Calculated properties

MnZr3(P2O7)4 (P1) by HSEsol (remark: the magnetic order is undecided) => total spin moment 3.00 μB per formula unit
Mg1 Sc2 Te4 (No. 62) by r2SCAN+rVV10 => total spin moment 0.00 μB per formula unit
ZnPtO2 (P3m1) by r2SCAN (remark: the magnetic order is undecided) => total spin moment 0.05 μB per formula unit
CuPtAsSe2 (Cmc21) by r2SCAN+rVV10 => total spin moment 0.00 μB per formula unit
Ca1 Ir4 Y1 (No. 216) by r2SCAN => total spin moment 0.00 μB per formula unit
Mg1 P4 Zr3 (No. 221) by r2SCAN => total spin moment 0.00 μB per formula unit
CoZnO2 (Cm) by r2SCAN => total spin moment 0.00 μB per formula unit
Sn1 V3 (No. 223) by r2SCAN => total spin moment 0.00 μB per formula unit
ZnIn2SnN4 (Pmn21) by r2SCAN+rVV10 => total spin moment 0.00 μB per formula unit
CsMn2P2 (I4/mmm) by LDA (remark: doubtful: the run may have ended in a false, metastable or unconverged electronic or spin state; other calculations of this phase find no net moment) => total spin moment 3.21 μB per formula unit
C28 Cu1 Hf32 S8 (No. 160) by PBEsol => total spin moment 0.00 μB per formula unit
Au1 Ca8 Gd15 O32 (No. 12) by HSE06 (remark: the magnetic order is undecided) => total spin moment 7.00 μB per formula unit
Eu1 Se3 Y2 (No. 164) by r2SCAN+rVV10 => total spin moment 7.04 μB per formula unit
Cr1 Mo2 O8 (No. 164) by r2SCAN+SOC (remark: another spin order may be lower) => total spin moment 2.00 μB per formula unit
Co1 Li1 Mg1 O3 (No. 12) by r2SCAN+rVV10 => total spin moment 0.00 μB per formula unit
Fe2NiCu (P4/mmm) by r2SCAN => total spin moment 6.53 μB per formula unit
Mn1 O8 Se2 (No. 12) by r2SCAN+rVV10 => total spin moment 0.00 μB per formula unit
Ba3 O9 Zr2 (No. 64) by r2SCAN+rVV10 => total spin moment 0.00 μB per formula unit
AlB2-type MnB2 by r2SCAN+rVV10 (remark: in its own antiferromagnetic order) => total spin moment 0.00 μB per formula unit
MnRuCoSn (F-43m) by PBEsol (remark: other calculations of this phase find no net moment) => total spin moment 4.09 μB per formula unit
CrPO4 (Imma) by r2SCAN+U => total spin moment 0.00 μB per formula unit
Cu2 Ni6 Zn1 (No. 69) by r2SCAN (remark: another spin order may be lower) => total spin moment 3.26 μB per formula unit
In1 Te2 Y1 (No. 166) by r2SCAN => total spin moment 0.00 μB per formula unit
monoclinic RbTaO3 by r2SCAN => total spin moment 0.00 μB per formula unit